Simulation summary

Formula; Space group; Case; Functional; Remark; Result
Au₄Cd; I4/m; -; r2SCAN; -; cell volume per atom 18 Å3/atom
La₆Bi₂ON; Fm3̄m; -; r2SCAN+rVV10; -; "ε2^inter(0.5 eV) 39; ε2^inter(0.75 eV) 27; ε2^inter(1 eV) 18; ε2^inter(1.25 eV) 17; ε2^inter(1.5 eV) 9.6; ε2^inter(2 eV) 7.6"
Nb₆Zn₇; R3̄m; (101̄1) surface plane; r2SCAN; -; surface energy 2.2 J/m2
Mg₂Pt₃O₈; C2/m; Pt_Mg center, in equilibrium with the competing phases the host would decompose into; r2SCAN with HSE06 band edges; -; "E_form at the VBM (q = 0) 2.19 eV; E_form at the VBM (q = -1) 4.85 eV; E_form at the VBM (q = -2) 6.94 eV; E_form at the VBM (q = -3) 9.71 eV"
SrCu3; P63/mmc; -; HSE06; doubtful: it includes the strain energy of another functional's geometry; heat of formation 0.0 eV atom⁻¹
C₁₈H₁₂F₂O₆; P2₁/c; -; r2SCAN+rVV10; -; "energy above the ground-state hull 331 meV per atom; cohesive energy of the solid 5.22 eV atom⁻¹; density 1.63 g/cm3"
K₂Po₅; C2/m; -; r2SCAN+rVV10; -; worst-axis resistivity scaling figure of merit ρ0 × λ 456 ×10⁻¹⁶ Ω m²
ZrPtCuIn; F4̄3m; -; r2SCAN; -; bulk modulus B0 156 GPa
melt-quenched amorphous Si₃₀.₆Sr₁₂.₅O₂₃.₃N₃₃.₆; -; -; r2SCAN with HSE06's shift; a learned potential made the glass; "computed Tauc gap energy ET 4.463 eV; refractive index n at λ = 633 nm 1.856"
LiMnVF6; P42nm; at 300 K; r2SCAN+U; -; "50% quantile of the κL-weighted phonon frequency distribution for a 100 nm grain size 70 1/cm; 90% quantile of the κL-weighted phonon frequency distribution for a 100 nm grain size 213 1/cm"
Ba₃SrMg₄F₁₆; Cm; -; r2SCAN; -; "vibrational frequency with the highest IR intensity 274 1/cm; IIR of the strongest band 1049 km/mol; ΣI_IR 5858 km/mol; highest infrared-active longitudinal optical mode frequency 577 1/cm"
InBS2; R-3m; at 300 K; r2SCAN; -; "median phonon mean free path for heat conduction 2.2 nm; median group velocity of heat-carrying phonons 1.5 km s⁻¹; τ_median of heat-conducting phonons 1.4 ps"
ZnFe₂(SeO₃)₄; Pc; -; r2SCAN+U; -; elastic constant C46 -0.8 GPa
Na2LiTaNb2O6; P63/mmc; -; r2SCAN; -; bulk modulus B0 167 GPa
SrIn₄S₇; Pmmn; -; r2SCAN+rVV10 shifted to the HSE06 gap; -; "computed offset of the absorption onset above the band gap 0.49 eV; direct absorption edge (α = 10 μm⁻¹) 3.41 eV; absorption coefficient at 589 nm from direct transitions 0.00 per μm; ideal PCE at 0.5 μm absorber thickness (direct transitions only) 4.6 %"
HfFeGe₂; Pbam; -; r2SCAN; -; "PDOS(EF) of hafnium 5d orbitals per eV per atom of Hf 0.46; PDOS(EF) of iron 3d orbitals per eV per atom of Fe 0.75; PDOS(EF) of germanium 4s orbitals per eV per atom of Ge 0.031; PDOS(EF) of germanium 4p orbitals per eV per atom of Ge 0.17"
Ti₄AuSnC₂; P6̄m2; -; r2SCAN; -; "Vzz at the Sn nucleus -32.2 ×10²¹ V/m²; EFG asymmetry parameter η at the Sn site 0.00; EFG asymmetry parameter η at the C site 0.00"
La6Zn5Si; Cmmm; -; r2SCAN; -; "bare intraband plasma frequency ħω_p 2.64 eV; lowest principal unscreened plasma frequency 2.32 eV; energy of the lowest-lying plasmon 12.05 eV; plasmonic figure of merit −ε′/ε″ at 633 nm 0.29; solar absorptance of an opaque sample 39 %; daylight transmission at 10 nm thickness 23 %"
K6Cu2O5; C2/m; -; r2SCAN; -; "electron density-of-states effective mass 14 m_0; effective DOS Nc (T = 300 K) 1.4e+21 per cm³; ΔE to next CB (same spin) 0.00 eV; hole effective mass 3.8 m_0; valence-band density-of-states effective mass 10 m_0; NV (300 K) 8.4e+20 per cm³"
Sc₂MoC₃; Pbam; -; r2SCAN; -; "CIELAB lightness L* 70; CIELAB red-green coordinate a* 4; CIE 1976 b* coordinate 1; chroma in the CIE L*a*b* colour space 4"
LaZnAl; Imm2; -; r2SCAN; metallic, and in good metals electrons carry most of the heat; "electronic thermal conductivity at 300 K from the Wiedemann–Franz law (PBEsol) 14 W/(m·K); K/μ 1.34; speed of longitudinal sound waves 4.50 km s⁻¹; transverse sound velocity 2.75 km s⁻¹; mean sound velocity vm 3.04 km s⁻¹; θD 318 K; minimum lattice thermal conductivity κ_min 0.69 W/(m·K)"
MgZn₂S₃; Imm2; free carriers (electrons); r2SCAN+SOC; -; "S (600 K, doping 1e+18 cm⁻³) -394 uV/K; S (600 K, doping 1e+19 cm⁻³) -205 uV/K; S (600 K, doping 1e+20 cm⁻³) -67 uV/K"
TiW7; P4/mmm; (112) surface; r2SCAN+rVV10; -; work function Φ 4.9 eV
KCuSe; P6₃/mmc; -; r2SCAN; -; "distance between the nearest copper and selenium atoms 2.40 angstrom; distance between the nearest potassium and copper atoms 3.40 angstrom"